Computed values

formula  symmetry  theory  nearest neighbours (In–Cl) [Å]  nearest neighbours (K–Cl) [Å]
KInCl2  P4/mmm  r²SCAN+rVV10  3.13  3.13